r2SCAN predicts that Rh3Ir2Pt (space group P4/mmm) has a N(E_F) with SOC of 1.11 per eV per atom and an atomisation energy per atom including spin-orbit effects of 5.66 eV/atom.

r2SCAN gives MnRhPtCu (space group F-43m) a N(E_F) with SOC of 0.89 per eV per atom and an atomisation energy per atom including spin-orbit effects of 4.68 eV/atom.

r2SCAN predicts that Ca3Co4Sn4 (space group I-43m) has a N(E_F) with SOC of 0.80 per eV per atom.

r2SCAN gives Ca2Au3In6 (space group P-62m) a N(E_F) with SOC of 0.33 per eV per atom.

r²SCAN+rVV10 predicts that Ti3TaS8 (space group R-3m) has a N(E_F) with SOC of 0.37 per eV per atom and an atomisation energy per atom including spin-orbit effects of 5.35 eV/atom.

r2SCAN predicts that WNi3 (space group Pmmn) has a N(E_F) with SOC of 0.64 per eV per atom and an atomisation energy per atom including spin-orbit effects of 5.39 eV/atom.

r2SCAN predicts that CaLaIr2Al (space group Imm2) has a N(E_F) with SOC of 0.52 per eV per atom and an atomisation energy per atom including spin-orbit effects of 5.24 eV/atom.

r2SCAN gives LaRh5Sb2 (space group Immm) a N(E_F) with SOC of 0.65 per eV per atom.